[DFT-PBE] CsWF7 in R3m: unit cell volume (hexagonal axes) = 943.9 Å³, number of atoms in the cell = 27, volume per atom = 34.96 Å³
[DFT-r2SCAN] ZrTaNb2N4 in P3m1: unit cell volume (8 atoms) = 87.49 Å³
[BEEF-vdW] BiSnAu in #107: unit cell volume (6 atoms) = 160.1 Å³
[r2SCAN+D3(BJ)-ATM] AgBa2NaBr6 in #146: conventional cell volume (hexagonal axes, Z = 3) = 1017 Å³
[SevenNet-l3i5+D3(BJ) (machine-learned potential)] ZrHfBa2O6 in #123: cell volume V = 148.9 Å³, number of formula units Z = 1
[sX-LDA] IrPt2Al2 in P-3m1: volume of the conventional unit cell (Z = 1) = 72.20 Å³, volume per atom = 14.44 Å³
[SevenNet-0 (machine-learned potential)] TiHfSn2O6 in #225: unit cell volume = 529.0 Å³, number of formula units Z = 4
[DFT-PBEsol] Zr2SrBaO6 in #225: cell volume V = 577.2 Å³, number of formula units Z = 4, volume per atom = 14.43 Å³
[DFT-r2SCAN] Pb3CdS2Te2 in #35: cell volume V (16 atoms) = 475.2 Å³
[DFT-r2SCAN] Sc2RuGaC in P4/mmm: unit cell volume (5 atoms) = 79.15 Å³
[DFT-PBEsol] GeSb2Se2Te2 in #44: cell volume (Z = 2) = 399.5 Å³
[LAK] lonsdaleite-type Sn: unit-cell volume = 153.1 Å³, number of atoms in the cell = 4, volume per atom = 38.28 Å³
[DFT-PBEsol] D0a Ni3Nb: unit cell volume (8 atoms) = 95.20 Å³
[r2SCAN+D4] AuAgCs3Cl2Br3 in #107: volume of the conventional unit cell = 736.6 Å³, number of formula units Z = 2
[DFT-PBEsol] Fe6PtPd in P4/mmm: cell volume = 99.13 Å³, number of formula units Z = 1
[PET-OMAD-S (machine-learned potential)] MnTa3 in #123: volume of the conventional unit cell (Z = 1) = 63.22 Å³
[PBEsol+D3(BJ)] BeLi2SiTe4 in #82: unit-cell volume = 407.4 Å³, number of formula units Z = 2
[DFT-HSE06] Ga2Rh4CrMg in #123: unit-cell volume (Z = 1) = 109.5 Å³
[DFT-r2SCAN] ZrF2 in I4/mmm: unit cell volume (6 atoms) = 76.14 Å³
[r2SCAN-L] Ta5Ge3 in #140: volume of the unit cell = 532.5 Å³, number of formula units Z = 4
[rev-vdW-DF2] RhTaTi2 in #123: volume of the unit cell (4 atoms) = 63.48 Å³
[r2SCAN+U] KTi4Cl11 in P1: unit-cell volume (Z = 4) = 1640 Å³, volume per atom = 25.63 Å³
[revPBE] MnBiO3 in #15: conventional cell volume (40 atoms) = 514.8 Å³, volume per atom = 12.87 Å³
[DFT-r2SCAN] AlMgLuCaLi2N4 in #7: unit-cell volume = 905.6 Å³, number of formula units Z = 8
[DFT-PBE] rocksalt ZrC in #225: volume of the unit cell (Z = 4) = 104.0 Å³, volume per atom = 13.00 Å³
[DFT-PBEsol] TaNbAsBi in Pc: volume of the conventional unit cell = 158.2 Å³, number of formula units Z = 2
[r2SCANh] NbGaO4 in #12: volume of the unit cell = 295.9 Å³, number of formula units Z = 4, volume per atom = 12.33 Å³
[PET-OMat-S (machine-learned potential)] Cs2AsP2 in #12: conventional cell volume = 787.2 Å³, number of atoms in the cell = 20, volume per atom = 39.36 Å³
[DFT-HSE06] Au3O2 in #166: unit cell volume (hexagonal axes) = 253.2 Å³, number of atoms in the cell = 15
[DFT-HSE06] Sr2Cu2ZrSe5 in C2/m: unit-cell volume = 473.4 Å³, number of atoms in the cell = 20
[HSE12+SOC] Zn3CdTe4 in #115: volume of the unit cell = 243.2 Å³, number of atoms in the cell = 8
[r2SCAN+rVV10] Ta3Si2N6 in #164: conventional cell volume (11 atoms) = 115.9 Å³